r²SCAN predicts that Zn₄SeS₃ [P4̄3m, cubic] has a thermal expansion contribution to the band gap temperature coefficient at room temperature of -0.08 meV/K, a ΔEg from zero-point lattice expansion of -21 meV and an implicit (lattice dilation) shift of Eg at room temperature from its static-lattice value of -34 meV.